Computed values

formula; symmetry; case; theory; result
Sc₂Ni₁₅Ir₂; No. 166; -; r2SCAN; "Sc 3d contribution to N(E_F) in states per eV per Sc atom 0.33; Ni 3d contribution to N(E_F) in states per eV per Ni atom 0.95; Ir 5d contribution to N(E_F) in states per eV per Ir atom 0.96"
MnPtSe4; C2/m; -; r2SCAN+rVV10; cell volume per atom 21 Å³ per atom
AgAuSn₆; No. 148; -; r2SCAN; "Ag 4d contribution to N(E_F) in states per eV per Ag atom 0.049; Au 5d contribution to N(E_F) in states per eV per Au atom 0.079; Sn 5s contribution to N(E_F) in states per eV per Sn atom 0.088; Sn 5p contribution to N(E_F) in states per eV per Sn atom 0.43"
Y₂Mo₂O₇; No. 88; -; r2SCAN+U; "Y 4d orbital occupancy per atom 1.1; VBM-referenced center of mass of the occupied Y 4d partial DOS -4.50 eV; Mo 4d orbital occupancy per atom 3.7; VBM-referenced center of mass of the occupied Mo 4d partial DOS -3.96 eV; O 2p orbital occupancy per atom 4.9; VBM-referenced center of mass of the occupied O 2p partial DOS -4.03 eV"
CaBi6O4(PO4)4; P-1; -; HSE06; theoretical E_g 4.9 eV
Au₂SnBi; No. 187; ordered, space group P6̄m2, 100% unlike pairs; PBEsol; "density of states within about 0.4 eV of the Fermi energy 0.403 states/eV per atom; ΔE vs. P3m1 order 2.189 meV/atom"
In₃GaPSb₃; No. 6; -; PET-MAD-S 1.6 (machine-learned potential); bulk modulus K 48 GPa
IrAu4Zn5; P4/mmm; -; r2SCAN; ρλ along the worst axis 13.5 ×10⁻¹⁶ Ω m²
Tb3Si2O6Cl5; C2/m; -; r2SCAN; formation energy from the elements -3.1 eV/atom
ordered Mg₀.₅Zn₀.₅O; No. 123; uniaxially strained by +3% along [110]; r2SCAN; "length of lattice vector a 3.033 Å; cell length c 4.200 Å; ρ 5.234 g cm⁻³; mean NN distance 2.100 Å; minimum first-shell distance around O 2.100 Å; longest O bond length in the first coordination shell 2.185 Å"
YIn₂CrS₆; No. 146; -; r2SCAN; "m_h* (ab plane) 3.6 m0; m*_h,∥c 2.8 m0"
AgInSeS; Cc; -; GW (G₀W₀@r2SCAN); "renormalisation factor Z at the valence-band maximum 0.75; quasiparticle weight at the conduction band minimum 0.78"